We ran PBE+D3 on magnetite (triiron tetraoxide) (remark: D3 may have made this false) and found that its spin moment of Fe is 3.38 μB. When Fe3O4 (Fd-3m) is measured, the ordered moment is 3.82 μB (for Fe, A site, polarized neutron diffraction).
When triclinic CsF8H2Pt [P-1] is calculated with r²SCAN, the distance to the next valence band of its spin is 0.10 eV.